* WCrAl in P3m1: r2SCAN + SOC m_orb(Cr) for M ∥ a -0.022 Bohr magnetons
* ZrFe6Al6 in No. 71: r²SCAN shear modulus μ 96.8 GPa, Young modulus 231 GPa, Poisson coefficient 0.19, density 5.48 g/cc, K 126 GPa, A^U 0.64
* AgAuSn2Sb2 in Pca21: GGA-PBEsol formation energy 0.0 eV/atom
* BaZn3In2O7 in No. 186: r²SCAN In 5p orbital occupancy per atom 0.8, In 5p-band center vs. VBM (occupied states) -3.35 eV, O 2p orbital occupancy per atom 5.2, O 2p-band center vs. VBM (occupied states) -2.33 eV